* LuLiC in P-62m, hexagonal: DFT (r2SCAN) energy of formation -0.2 eV/atom
* Sb<sub>4</sub>S<sub>5</sub>I<sub>2</sub> in C2, monoclinic: r²SCAN+rVV10 density 4.63 g/cm³, cohesive energy 2.99 eV/atom